When In₃Sb₃SeTe₈ [Cm] is calculated with PBE+D3(BJ), the unit cell volume (Z = 2) is 909.1 Å³.

When RbAsBr4 [C2] is calculated with DFT-PBEsol, the unit cell volume (12 atoms) is 440.2 Å³ and the volume per atom is 36.69 Å³.

We ran DFT-PBE on austenite (Fe) and found that its volume of the unit cell is 42.79 Å³ and its number of atoms in the cell is 4.

When Fe₅Ge₂ [C2/m] is calculated with DFT-r2SCAN, the unit cell volume (14 atoms) is 174.9 Å³.

We ran DFT-r2SCAN on NbW₂Mo₃Co₇ [R3m] and found that its unit cell volume (hexagonal axes) is 506.5 Å³, its number of formula units Z is 3 and its volume per atom is 12.99 Å³.

We ran HISS on RhPt [I4₁/amd] and found that its cell volume is 113.3 Å³ and its number of atoms in the cell is 8.

When Ba₅Ti₂Re₂O₁₃ [Cmcm] is calculated with DFT-r2SCAN, the unit cell volume (88 atoms) is 1212 Å³.

When WSnSe4 [Imma] is calculated with DFT-PBEsol, the unit cell volume is 609.7 Å³ and the number of formula units Z is 4.

We ran r²SCAN+D4 on LaBi₂O₄I [P4/mmm] and found that its cell volume V is 155.3 Å³ and its number of atoms in the cell is 8.

When MgCdPt₃Si [R3m] is calculated with SevenNet-0 (machine-learned potential), the unit-cell volume (hexagonal axes, Z = 3) is 299.0 Å³.

When TiPd₆Sn [P4/mmm] is calculated with DFT-r2SCAN, the cell volume (Z = 1) is 123.0 Å³ and the volume per atom is 15.38 Å³.

When fluorite-type NiSi₂ is calculated with DFT (LDA), the cell volume (12 atoms) is 153.6 Å³.

We ran DFT-HSE06 on Ta3Mn3Ir3Al2Tl [Imm2] and found that its conventional cell volume is 350.4 Å³ and its number of atoms in the cell is 24.

We ran DFT-PBE on W [Fm3̄m] and found that its unit cell volume (4 atoms) is 65.64 Å³ and its volume per atom is 16.41 Å³.

We ran r²SCAN+rVV10 on InSnNb₂S₄ [Pmm2] and found that its unit cell volume (8 atoms) is 165.0 Å³ and its volume per atom is 20.63 Å³.

We ran DFT-r2SCAN on LaMn₆Ge₆ [Cmmm] and found that its unit-cell volume (Z = 2) is 431.9 Å³.